Simulation summary

Compound & Symmetry & Method & Result \\
\hline
cubic ZnAuPd2 & Fm-3m & r²SCAN & volume of the conventional unit cell 244.4 Å³; number of formula units Z 4 \\
delafossite AlCuO2 & R-3m & r²SCAN & conventional cell volume (hexagonal axes, Z = 3) 118.8 Å³; volume per atom 9.900 Å³ \\
hexagonal Ni3SrSi2 & P6/mmm & SevenNet-0 (machine-learned potential) & unit cell volume (6 atoms) 90.74 Å³ \\
cubic OsAlBa2O6 & Fm-3m & r²SCAN & cell volume (40 atoms) 494.8 Å³ \\
hexagonal SnPt4Sb3 & P6_3/mmc & r²SCAN & cell volume V 331.8 Å³; number of formula units Z 2 \\
monoclinic C4H14Cl2CoN2O6 & P2_1/c & PET-OMat-S (machine-learned potential) & unit cell volume (Z = 2) 632.4 Å³ \\
rhombohedral Sb & R-3m & r²SCANh & cell volume V (hexagonal axes, 6 atoms) 189.4 Å³; volume per atom 31.57 Å³ \\
cubic Zn2AgPd & Fm-3m & HISS & conventional cell volume (Z = 4) 238.7 Å³ \\
cubic Al2BeS4 & Fd-3m & HSEsol & unit cell volume (Z = 8) 899.4 Å³; volume per atom 16.06 Å³ \\
monoclinic Ga2Ni2O5 & C2/m & r²SCAN+U & cell volume V (144 atoms) 1423 Å³ \\
WC-type WN & - & PET-OMAD-S (machine-learned potential) & unit cell volume (Z = 1) 20.21 Å³ \\
Cu2FeAlO5 & P2/c & r²SCAN+U & conventional cell volume 742.3 Å³; number of formula units Z 8 \\
delafossite CoCuO2 & - & GGA-PBEsol & unit cell volume (hexagonal axes, 12 atoms) 115.9 Å³ \\
Li5SbS & P4/mmm & r²SCAN & unit cell volume (7 atoms) 117.7 Å³ \\
tetragonal Al3Cu2Pd & P4/mmm & r²SCAN & unit cell volume (6 atoms) 80.15 Å³; volume per atom 13.36 Å³ \\
tetragonal GeSc2S2Te2 & I-4m2 & GGA-PBE & cell volume (14 atoms) 347.4 Å³ \\
rhombohedral Nb4TiC2N3 & R-3m & PET-OMAD-S (machine-learned potential) & volume of the unit cell (hexagonal axes) 315.6 Å³; number of atoms in the cell 30 \\
Ti2Sn3S6Se4 & C2/m & r²SCAN+D3(BJ) & unit-cell volume 690.4 Å³; number of atoms in the cell 30 \\
hexagonal SnAuCu6 & P-6m2 & r²SCAN & volume of the conventional unit cell (Z = 1) 107.8 Å³ \\
cubic MoO2 & Fd-3m & r²SCAN & volume of the conventional unit cell 552.7 Å³; number of atoms in the cell 48 \\
orthorhombic NbTi2Ba3O9 & Cmmm & MACE-MPA-0 (machine-learned potential) & volume of the unit cell (30 atoms) 408.0 Å³ \\
orthorhombic In5GaAs6 & Pmm2 & r²SCAN & volume of the conventional unit cell 329.7 Å³; number of formula units Z 1; volume per atom 27.47 Å³ \\
monoclinic Hg2Pb4SeTe5 & Cm & GGA-PBEsol & unit cell volume 866.9 Å³; number of formula units Z 2 \\
orthorhombic Na2Mg3(SO4)3(OH)2·4H2O & Cmc2_1 & r²SCAN & unit cell volume (Z = 4) 1459 Å³; volume per atom 10.13 Å³ \\
rock-salt RbF & - & SevenNet-0 (machine-learned potential) & unit cell volume (Z = 4) 187.8 Å³ \\
monoclinic Y2Ce2CI5 & C2/m & r²SCAN+rVV10 & unit-cell volume (Z = 2) 645.4 Å³ \\
Ca2Ta2Ni11Pd & I4/mmm & r²SCAN & unit cell volume (32 atoms) 421.9 Å³ \\
trigonal Nb2TmRb3O8 & P-3m1 & r²SCAN & unit cell volume 257.6 Å³; number of atoms in the cell 14; volume per atom 18.40 Å³ \\
cubic K3BF6 & Fm-3m & r²SCAN0 & unit cell volume (Z = 4) 540.0 Å³; volume per atom 13.50 Å³ \\
cubic In4ZrY & F-43m & PET-MAD-S 1.6 (machine-learned potential) & conventional cell volume (Z = 4) 563.4 Å³ \\
Ca2Ni3CuSnSi & P3m1 & MACE-MPA-0 (machine-learned potential) & volume of the conventional unit cell (Z = 1) 151.8 Å³ \\
orthorhombic LiNO2 & Imm2 & GGA-PBEsol & cell volume (8 atoms) 80.55 Å³; volume per atom 10.07 Å³ \\